According to PET-OMat-S (machine-learned potential), Fe2Li6CuAg (Cm) has a unit cell volume (Z = 2) of 292.8 Å³. According to DFT-LDA, W3Mo3Al2 (P-4m2) has a unit cell volume of 119.4 Å³ and a number of atoms in the cell of 8. At the DFT (PBE) level, NbTi3O8 (C222) shows a volume of the unit cell of 290.8 Å³, a number of formula units Z of 2 and a volume per atom of 12.12 Å³. According to DFT (r2SCAN), Zr3Ir2NiZnAl2 (Amm2) has a unit-cell volume (Z = 2) of 300.7 Å³ and a volume per atom of 16.70 Å³. At the r2SCAN+U level, Tl2Mo4O13 (R3) shows a unit cell volume (hexagonal axes) of 872.7 Å³, a number of atoms in the cell of 57 and a volume per atom of 15.31 Å³. At the DFT (PBEsol) level, Al7Sb (P-6m2) shows a cell volume (8 atoms) of 143.2 Å³. According to r2SCAN+rVV10, Rb2MoH4Br2 (I4/mmm) has a conventional cell volume of 391.9 Å³ and a number of atoms in the cell of 18. At the TPSS level, WAs (I4_1md) shows a unit cell volume of 129.4 Å³, a number of formula units Z of 4 and a volume per atom of 16.17 Å³. According to PBE+U, RbTiV2O7 (P2/c) has a conventional cell volume of 298.1 Å³ and a number of atoms in the cell of 22. According to MACE-MPA-0 (machine-learned potential), SrSe2Te (P-42_1m) has a conventional cell volume of 229.9 Å³ and a number of atoms in the cell of 8. According to rVV10, Pt3S2Se2Te2 (P3m1) has a volume of the conventional unit cell (Z = 1) of 200.1 Å³ and a volume per atom of 22.24 Å³. According to DFT (r2SCAN), ZrNbSi (P4/nmm) has a unit cell volume of 109.0 Å³ and a number of atoms in the cell of 6. According to hybrid DFT (HSE06), YbBe11Se12 (P-31m) has a unit cell volume of 383.3 Å³, a number of atoms in the cell of 24 and a volume per atom of 15.97 Å³. According to HISS, VNi (P4/mmm) has a cell volume of 22.66 Å³ and a number of atoms in the cell of 2. According to MACE-MPA-0 (machine-learned potential), Sc2InN3 (P-3m1) has a cell volume V of 72.01 Å³, a number of formula units Z of 1 and a volume per atom of 12.00 Å³. According to DFT (r2SCAN), Cu5Al6 (Immm) has a cell volume (22 atoms) of 299.9 Å³ and a volume per atom of 13.63 Å³. At the hybrid DFT (HSE06) level, MgSn (Pm-3m) shows a volume of the conventional unit cell of 47.74 Å³ and a number of formula units Z of 1. At the PBE+SOC level, silver subfluoride (Ag2F) (P-3m1) shows a unit cell volume (3 atoms) of 46.15 Å³. According to DFT (PBEsol), ZrSi (Cmmm) has a unit cell volume of 70.06 Å³, a number of atoms in the cell of 4 and a volume per atom of 17.51 Å³. According to DFT (PBEsol), Cs3FBr2 (P-3m1) has a cell volume (Z = 1) of 231.6 Å³. According to DFT (r2SCAN), ScNi6P4 (P-6m2) has a cell volume (11 atoms) of 129.9 Å³. At the DFT (r2SCAN) level, KAg2PS4 (I-42m) shows a unit-cell volume (Z = 2) of 362.1 Å³ and a volume per atom of 22.63 Å³. At the DFT (r2SCAN) level, trigonal BaSi2 (P-3m1) shows a cell volume V of 76.68 Å³, a number of atoms in the cell of 3 and a volume per atom of 25.56 Å³. According to r2SCAN+U, Y3MnO6 (C2/c) has a unit cell volume of 523.2 Å³ and a number of formula units Z of 4. At the revPBE level, TlPbI3 (Pm-3m) shows a unit cell volume of 269.2 Å³, a number of formula units Z of 1 and a volume per atom of 53.83 Å³. At the PET-OMAD-S (machine-learned potential) level, Li6InAuS4 (R-3) shows a cell volume (hexagonal axes) of 645.2 Å³ and a number of atoms in the cell of 36. According to r2SCAN+rVV10, Gd3AsS2 (P-3m1) has a unit-cell volume of 136.6 Å³ and a number of atoms in the cell of 6. At the r2SCAN+rVV10 level, La2MgPd2 (P4/mbm) shows a unit cell volume of 246.8 Å³ and a number of atoms in the cell of 10. At the DFT (PBEsol) level, Zr2AgAl2 (P4/mbm) shows a unit-cell volume of 186.8 Å³ and a number of formula units Z of 2. At the DFT (PBE) level, AsTaO4 (Cmmm) shows a volume of the conventional unit cell (Z = 2) of 149.3 Å³. According to DFT (r2SCAN), Zr2Rh4Pd2B (I4/mmm) has a volume of the conventional unit cell (Z = 2) of 262.3 Å³. According to DFT (PBEsol), Cu12GaGe3 (Fmm2) has a unit cell volume (64 atoms) of 786.9 Å³.